Simulation summary

RbKNiH6 (No. 156) was studied in r2SCAN+rVV10, where its unit cell volume (9 atoms) equals 122.5 Å³ and its volume per atom equals 13.61 Å³.
Within r²SCAN, Cu2MgSiS4 (Pmn21) is found to have a unit cell volume (Z = 2) of 298.7 Å³ and a volume per atom of 18.67 Å³.
Mg2Zn3Cd3O8 (No. 6) was studied in WC, where its unit cell volume equals 215.4 Å³ and its number of atoms in the cell equals 16.
Within GGA-PBEsol, YScGaN3 (No. 44) is found to have a unit cell volume of 141.5 Å³ and a number of atoms in the cell of 12.
Pd4TeSe7 (No. 156) was studied in HSE, where its unit cell volume equals 247.6 Å³, its number of formula units Z equals 1 and its volume per atom equals 20.63 Å³.
Within r²SCAN, BeMg3Se2Te2 (Pmm2) is found to have a unit cell volume (Z = 1) of 217.3 Å³.
Within GGA-PBEsol, LaPtAlSi2 (I4mm) is found to have a unit cell volume (10 atoms) of 186.8 Å³.
Ta2NbN5 (No. 36) was studied in GGA-PBEsol, where its unit cell volume (32 atoms) equals 405.5 Å³ and its volume per atom equals 12.67 Å³.